DFT results

Within DFT-r2SCAN, Ba6Ni25S27 [#221] is found to have a Vzz at the Ba nucleus of -3.11 ×10²¹ V/m², a ηQ(Ba) of 0.00, an absolute value of eQV_zz/h at the barium nucleus of 17.7 MHz and a highest ν_NQR(Ba) of 8.86 MHz.

RbKC2O2 [Cmcm] (+3% uniaxial strain along [010]) was studied in PBEsol+D3(BJ) (remark: doubtful), where its hole conductivity effective mass (directional harmonic mean) equals 2.741 mₑ.

CuPdSe2 [#53] was studied in DFT-r2SCAN, where its ρλ figure of merit along the worst transport axis equals 48.3 ×10⁻¹⁶ Ω m².

Within r²SCAN+rVV10, Na3TlPa2Se6 [#12] is found to have a magnitude of the spin contribution to the protactinium magnetic moment in the presence of SOC of 0.85 Bohr magnetons.

C14H15NO3S [#4] was studied in r²SCAN+rVV10, where its C 2p electron count per atom (filled states) equals 2.9, its centroid of the occupied C 2p PDOS (E_VBM = 0) equals -5.09 eV, its H 1s electron count per atom (filled states) equals 0.7, its centroid of the occupied H 1s PDOS (E_VBM = 0) equals -5.91 eV, its O 2p electron count per atom (filled states) equals 4.6 and its centroid of the occupied O 2p PDOS (E_VBM = 0) equals -4.34 eV.

LaMo3(BO3)4 [#155] was studied in r²SCAN+U, where its rms displacement of La along c at 298 K equals 0.088 Å, its √⟨u_⊥c²⟩ of La at 298 K equals 0.086 Å, its rms displacement of Mo along c at 298 K equals 0.079 Å, its √⟨u_⊥c²⟩ of Mo at 298 K equals 0.062 Å, its rms displacement of B along c at 298 K equals 0.091 Å and its √⟨u_⊥c²⟩ of B at 298 K equals 0.073 Å.

Within r²SCAN+rVV10 with HSE06 band edges, monolayer SnSe2 on Bi(0001) (remark: this method failed a lab check: a barrier's change between two contacts, against spectra) is found to have a Schottky barrier to the conduction band of 0.104 eV and a Schottky barrier to the valence band of 1.33 eV.

In2Ga4O9 [#165] was studied in DFT-r2SCAN, where its formation energy relative to the convex hull equals 51 meV atom⁻¹, its cohesive energy equals 4.74 eV atom⁻¹ and its density ρ equals 6.80 g/cm^3.